DFT results

Ru2LaSi (#141); r²SCAN+rVV10; conventional cell volume (32 atoms): 602.2 Å³; volume per atom: 18.82 Å³
Zr2Al3 (Fdd2); DFT (PBEsol); cell volume V: 731.6 Å³; number of atoms in the cell: 40
CsTlGe2Br6 (R3m); HSEsol; cell volume (hexagonal axes, Z = 3): 1040 Å³
zinc-blende CaAs; DFT-LDA; cell volume V: 281.1 Å³; number of formula units Z: 4
Al3Pt4Ge (#146); DFT (PBEsol); conventional cell volume (hexagonal axes): 351.8 Å³; number of formula units Z: 3
ZnLuPO (#12); r2SCAN meta-GGA; unit cell volume (Z = 4): 252.9 Å³
Zn5Rh2Ca5 (#12); r2SCAN meta-GGA; cell volume: 558.5 Å³; number of atoms in the cell: 24
Sc5Ge3C (P63/mcm); r2SCAN meta-GGA; cell volume V: 326.2 Å³; number of atoms in the cell: 18; volume per atom: 18.12 Å³